Computed values

orthorhombic titanium monoaluminide (space group Pmma, No. 51) was studied in r2SCAN, where its volume of the unit cell (4 atoms) equals 64.06 Å³ and its volume per atom equals 16.01 Å³. Within r2SCAN+rVV10, orthorhombic CoNbTe5 (space group Cmcm, No. 63) is found to have a volume of the unit cell of 727.7 Å³, a number of formula units Z of 4 and a volume per atom of 25.99 Å³. tetragonal Ti2VNi (space group P4/mmm, No. 123) was studied in OFR2, where its volume of the unit cell equals 55.67 Å³ and its number of formula units Z equals 1. Within r2SCAN, orthorhombic calcium diiodide (space group Pnnm, No. 58) is found to have a volume of the unit cell of 251.4 Å³ and a number of formula units Z of 2. Within PET-OMAD-S (machine-learned potential), tetragonal Cs2NaInI6 (space group P4/mmm, No. 123) is found to have a volume of the unit cell of 437.4 Å³ and a number of formula units Z of 1. Within MACE-MPA-0 (machine-learned potential), tetragonal Mn3Co6Ga2Si (space group I4/mmm, No. 139) is found to have a volume of the unit cell of 277.4 Å³ and a number of atoms in the cell of 24. tetragonal strontium aluminum tantalate (space group P4/mmm, No. 123) was studied in PBEsol, where its volume of the unit cell (10 atoms) equals 119.8 Å³. tetragonal Ca4Cu8SnGeAs6 (space group I-42m, No. 121) was studied in r2SCAN, where its volume of the unit cell (40 atoms) equals 715.8 Å³.